{"compound": "W2C", "space_group": "Pbcn", "system": "(010) surface, ending in W2C over W2C", "method": "r2SCAN meta-GGA", "surface formation energy [J m⁻²]": 3.2}
{"compound": "(010) TaTe5 surface", "space_group": "Cmcm", "method": "r2SCAN meta-GGA", "surface formation energy [J m⁻²]": 0.0}
{"compound": "(22-1) I2S3Tl8 surface", "space_group": "C2/m", "method": "r2SCAN+rVV10", "remark": "perhaps lowered by a distortion", "surface formation energy [J m⁻²]": 0.2}
{"compound": "Hf2N", "space_group": "Pnnm", "system": "(010) surface, 8.2 Å film", "method": "DFT (PBEsol)", "surface formation energy [J m⁻²]": 2.7}
{"compound": "(101) Cu2GeS6Sb2 surface", "space_group": "I-42m", "method": "r2SCAN+rVV10", "surface formation energy [J m⁻²]": 0.4}
{"compound": "(103) Ge2LaPd2 surface", "space_group": "I4/mmm", "system": "top layer Pd, then Ge", "method": "r2SCAN meta-GGA", "surface formation energy [J m⁻²]": 1.0}
{"compound": "(211) La2O7Re2 surface", "space_group": "Fd-3m", "method": "r2SCAN meta-GGA", "surface formation energy [J m⁻²]": 1.1}
{"compound": "(110) Ir2Ru3V surface", "space_group": "Cmcm", "method": "r2SCAN meta-GGA", "surface formation energy [J m⁻²]": 3.0}
{"compound": "Rb2PdO2", "space_group": "Immm", "system": "(010) surface, 9.2 Å film", "method": "MS0", "remark": "doubtful: it includes the strain energy of another functional's geometry", "surface formation energy [J m⁻²]": 1.0}
{"compound": "Zn8Ge4Si4P15N", "space_group": "P1", "system": "(01-2) surface", "method": "r2SCAN meta-GGA", "surface formation energy [J m⁻²]": 0.9}
{"compound": "(111) Co16HfMn7Si8 surface", "space_group": "Fm-3m", "method": "r2SCAN meta-GGA", "surface formation energy [J m⁻²]": 2.6}
{"compound": "(10-1) C7H2N2S2F3 surface", "space_group": "P-1", "method": "r2SCAN+rVV10", "surface formation energy [J m⁻²]": 0.1}
{"compound": "Cs4Te2Se3S", "space_group": "P1", "system": "(011) surface", "method": "r2SCAN+rVV10", "surface formation energy [J m⁻²]": 0.3}
{"compound": "ZnSnAsP", "space_group": "Cc", "system": "(110) surface", "method": "r2SCAN+rVV10", "remark": "may be polar", "surface formation energy [J m⁻²]": 1.0}
{"compound": "(010) B2Ir5ScSnV surface", "space_group": "Pmc21", "method": "r2SCAN meta-GGA", "surface formation energy [J m⁻²]": 2.2}
{"compound": "(110) Cs2Se3Si2Te2 surface", "space_group": "P213", "method": "r2SCAN+rVV10", "remark": "perhaps lowered by a distortion", "surface formation energy [J m⁻²]": 0.2}
{"compound": "(01-12) Cs2F6Hf surface", "space_group": "P-3m1", "method": "r2SCAN+rVV10", "surface formation energy [J m⁻²]": 0.3}
{"compound": "(102) chalcopyrite AlAs2In surface", "space_group": "I-42d", "method": "r2SCAN+rVV10", "surface formation energy [J m⁻²]": 0.8}
{"compound": "K2Cd2O3", "space_group": "P21/c", "system": "(10-2) surface", "method": "r2SCAN meta-GGA", "surface formation energy [J m⁻²]": 0.5}
{"compound": "Mn2AsSb", "space_group": "P-6m2", "system": "(11-20) surface, 7.5 Å film", "method": "HSE06 hybrid DFT", "remark": "doubtful: it includes the strain energy of another functional's geometry", "surface formation energy [J m⁻²]": 0.8}
{"compound": "(211) Sb2SnZn surface", "space_group": "I-42d", "method": "r2SCAN+rVV10", "surface formation energy [J m⁻²]": 0.7}
{"compound": "(0001) Co3Fe surface", "space_group": "P-6m2", "method": "r2SCAN meta-GGA", "surface formation energy [J m⁻²]": 2.2}
{"compound": "(10-11) PtRh surface", "space_group": "R-3m", "system": "t_film = 4.7 Å", "method": "PET-MAD-S 1.6 (machine-learned potential)", "surface formation energy [J m⁻²]": 2.3}
{"compound": "(131) STlZr3 surface", "space_group": "Cmcm", "method": "r2SCAN+rVV10", "surface formation energy [J m⁻²]": 1.6}